| crystal | space group | theory | result |
|---|---|---|---|
| Rb3MnSc3Te8 | R-3m | r2SCAN+rVV10 | density of states at the Fermi energy 0.24 per eV per atom |
| YIrGa intermetallic | Pnma, No. 62 | DFT-r2SCAN | closest Ir–Ga contact distance 2.56 Å; closest Y–Ir contact distance 2.95 Å |
| MgPd14In | P4/mmm | DFT-r2SCAN | Im ε_inter at ħω = 0.5 eV 86; Im ε_inter at ħω = 0.75 eV 72; Im ε_inter at ħω = 1 eV 48; Im ε_inter at ħω = 1.25 eV 33; Im ε_inter at ħω = 1.5 eV 26; Im ε_inter at ħω = 2 eV 18 |
| strontium gold indium germanide Sr2Au4InGe3 | P-4m2, No. 115 | DFT-r2SCAN | compression modulus 77 GPa |